Simulation summary

When Zn₂CsHP₂O₈ (Cmce) is calculated with r²SCAN, the field gradient Vzz (Cs) is -3.33 ×10²¹ V/m², the field gradient's asymmetry (Cs) is 0.50, the quadrupole coupling size (Cs) is 0.276 MHz, the highest NQR line (Cs) is 0.058 MHz, the field gradient Vzz (Zn) is -1.53 ×10²¹ V/m² and the field gradient's asymmetry (Zn) is 0.36. We ran r²SCAN on LiNdGe2 (Pnma) and found that its field gradient Vzz (Li) is -0.03 ×10²¹ V/m². We ran r²SCAN on CaPd6Bi6 (Immm) and found that its field gradient Vzz (Ca) is -0.11 ×10²¹ V/m², its field gradient's asymmetry (Ca) is 0.96, its quadrupole coupling size (Ca) is 0.108 MHz and its highest NQR line (Ca) is 0.021 MHz. When Ta₂CrO₅N (Pmn2₁) is calculated with r2SCAN+U, the field gradient Vzz (Cr) is -2.23 ×10²¹ V/m², the field gradient's asymmetry (Cr) is 0.27, the quadrupole coupling size (Cr) is 8.09 MHz, the highest NQR line (Cr) is 4.09 MHz, the field gradient Vzz (Ta) is -17.9 ×10²¹ V/m² and the field gradient's asymmetry (Ta) is 0.28. When CuTbPbSe₃ (Pnma) is calculated with r²SCAN, the field gradient Vzz (Pb) is -6.34 ×10²¹ V/m², the field gradient's asymmetry (Pb) is 0.18, the field gradient Vzz (Cu) is -1.29 ×10²¹ V/m², the field gradient's asymmetry (Cu) is 0.17, the quadrupole coupling size (Cu) is 6.85 MHz and the highest NQR line (Cu) is 3.44 MHz. When C7H2BrCl2N (P21/c) is calculated with r2SCAN+rVV10, the field gradient Vzz (N) is -8.08 ×10²¹ V/m², the field gradient's asymmetry (N) is 0.13, the quadrupole coupling size (N) is 3.99 MHz, the highest NQR line (N) is 3.12 MHz, the field gradient Vzz (Br) is 79.1 ×10²¹ V/m² and the field gradient's asymmetry (Br) is 0.14. We ran r2SCAN+rVV10 on ScRb₄SbCl₁₂ (P4/mmm) and found that its field gradient Vzz (Rb) is -1.38 ×10²¹ V/m², its field gradient's asymmetry (Rb) is 0.24, its quadrupole coupling size (Rb) is 4.44 MHz, its highest NQR line (Rb) is 2.24 MHz, its field gradient Vzz (Sc) is 0.41 ×10²¹ V/m² and its field gradient's asymmetry (Sc) is 0.00. We ran r²SCAN on GaInPdBa (R3m) and found that its field gradient Vzz (Ba) is -9.41 ×10²¹ V/m², its field gradient's asymmetry (Ba) is 0.00, its quadrupole coupling size (Ba) is 53.7 MHz, its highest NQR line (Ba) is 26.8 MHz, its field gradient Vzz (Pd) is 8.56 ×10²¹ V/m² and its field gradient's asymmetry (Pd) is 0.00. When Nb₃SeI₆Cl (P3m1) is calculated with r2SCAN+rVV10, the field gradient Vzz (Cl) is -8.01 ×10²¹ V/m², the field gradient's asymmetry (Cl) is 0.00, the quadrupole coupling size (Cl) is 15.8 MHz and the highest NQR line (Cl) is 7.91 MHz. When ordered LaSn₀.₅Ge₀.₅ (P2₁/m) is calculated with r²SCAN, the field gradient Vzz (Sn) is -17.9 ×10²¹ V/m², the field gradient's asymmetry (Sn) is 0.55, the field gradient Vzz (Ge) is -9.31 ×10²¹ V/m², the field gradient's asymmetry (Ge) is 0.09, the quadrupole coupling size (Ge) is 44.1 MHz and the highest NQR line (Ge) is 7.35 MHz. When KHgCdCl5 (C2/c) is calculated with r2SCAN+rVV10, the field gradient Vzz (K) is 1.67 ×10²¹ V/m², the field gradient's asymmetry (K) is 0.64, the quadrupole coupling size (K) is 2.43 MHz, the highest NQR line (K) is 1.30 MHz, the field gradient Vzz (Cd) is -6.46 ×10²¹ V/m² and the field gradient's asymmetry (Cd) is 0.37. We ran r²SCAN on Cr₈Fe₂NiCuS₁₆ (R3m) and found that its field gradient Vzz (Cu) is 0.009 ×10²¹ V/m², its field gradient's asymmetry (Cu) is 0.00, its quadrupole coupling size (Cu) is 0.048 MHz, its highest NQR line (Cu) is 0.024 MHz, its field gradient Vzz (Ni) is 17.1 ×10²¹ V/m² and its field gradient's asymmetry (Ni) is 0.00. When ScLu₁₅O₂₄ (C2) is calculated with r²SCAN, the field gradient Vzz (Sc) is -2.10 ×10²¹ V/m², the field gradient's asymmetry (Sc) is 0.35, the quadrupole coupling size (Sc) is 11.2 MHz and the highest NQR line (Sc) is 2.37 MHz. When Ta₂HfScC₄ (P2/m) is calculated with r²SCAN, the field gradient Vzz (Sc) is 0.44 ×10²¹ V/m², the field gradient's asymmetry (Sc) is 0.28, the quadrupole coupling size (Sc) is 2.32 MHz, the highest NQR line (Sc) is 0.493 MHz, the field gradient Vzz (Hf) is 2.66 ×10²¹ V/m² and the field gradient's asymmetry (Hf) is 0.18. We ran r²SCAN on Ga₄Pd₂Y₃ (C2/m) and found that its field gradient Vzz (Pd) is 2.82 ×10²¹ V/m², its field gradient's asymmetry (Pd) is 0.32, its quadrupole coupling size (Pd) is 44.9 MHz and its highest NQR line (Pd) is 13.2 MHz. We ran r²SCAN on Sn₂Ag₁₅Ba₂ (R3̄m) and found that its field gradient Vzz (Ba) is 5.49 ×10²¹ V/m², its field gradient's asymmetry (Ba) is 0.00, its quadrupole coupling size (Ba) is 31.3 MHz, its highest NQR line (Ba) is 15.7 MHz, its field gradient Vzz (Sn) is -13.5 ×10²¹ V/m² and its field gradient's asymmetry (Sn) is 0.00. We ran r2SCAN+U on CuFe2(P2O7)2 (P21/c) and found that its field gradient Vzz (Cu) is -9.42 ×10²¹ V/m², its field gradient's asymmetry (Cu) is 0.08, its quadrupole coupling size (Cu) is 50.1 MHz, its highest NQR line (Cu) is 25.1 MHz, its field gradient Vzz (Fe) is 2.39 ×10²¹ V/m² and its field gradient's asymmetry (Fe) is 0.66. When Pd₅HfGe (P4/mmm) is calculated with r²SCAN, the field gradient Vzz (Hf) is -0.98 ×10²¹ V/m², the field gradient's asymmetry (Hf) is 0.00, the quadrupole coupling size (Hf) is 79.6 MHz, the highest NQR line (Hf) is 17.1 MHz, the field gradient Vzz (Ge) is 1.29 ×10²¹ V/m² and the field gradient's asymmetry (Ge) is 0.00. We ran r²SCAN on Bi₂GaPd₈ (C2/m) and found that its field gradient Vzz (Ga) is -3.80 ×10²¹ V/m², its field gradient's asymmetry (Ga) is 0.36, its quadrupole coupling size (Ga) is 15.7 MHz, its highest NQR line (Ga) is 8.02 MHz, its field gradient Vzz (Bi) is -13.7 ×10²¹ V/m² and its field gradient's asymmetry (Bi) is 0.41. When Zn₂SeO₇Te (P2₁) is calculated with r²SCAN, the field gradient Vzz (Te) is -49.3 ×10²¹ V/m², the field gradient's asymmetry (Te) is 0.14, the field gradient Vzz (Se) is -1.57 ×10²¹ V/m² and the field gradient's asymmetry (Se) is 0.58. We ran r2SCAN+rVV10 on HfTeS₄ (C2/m) and found that its field gradient Vzz (Hf) is 3.28 ×10²¹ V/m², its field gradient's asymmetry (Hf) is 0.42, its quadrupole coupling size (Hf) is 267 MHz, its highest NQR line (Hf) is 56.2 MHz, its field gradient Vzz (Te) is 5.84 ×10²¹ V/m² and its field gradient's asymmetry (Te) is 0.41. We ran r²SCAN on filled skutterudite Fe₄CaP₁₂ and found that its field gradient Vzz (Ca) is 0.00 ×10²¹ V/m², its field gradient Vzz (Fe) is 4.43 ×10²¹ V/m², its field gradient's asymmetry (Fe) is 0.00, its field gradient Vzz (P) is -5.47 ×10²¹ V/m² and its field gradient's asymmetry (P) is 0.71. When C₅H₈F₄N₂O (C2/c) is calculated with r2SCAN+rVV10, the field gradient Vzz (O) is -19.6 ×10²¹ V/m², the field gradient's asymmetry (O) is 0.67, the quadrupole coupling size (O) is 12.1 MHz, the highest NQR line (O) is 3.39 MHz, the field gradient Vzz (N) is -19.3 ×10²¹ V/m² and the field gradient's asymmetry (N) is 0.37. When La3NiAl5 (P-62m) is calculated with r²SCAN, the field gradient Vzz (La) is -5.22 ×10²¹ V/m², the field gradient's asymmetry (La) is 0.38, the quadrupole coupling size (La) is 26.0 MHz, the highest NQR line (La) is 5.48 MHz, the field gradient Vzz (Ni) is 3.20 ×10²¹ V/m² and the field gradient's asymmetry (Ni) is 0.00.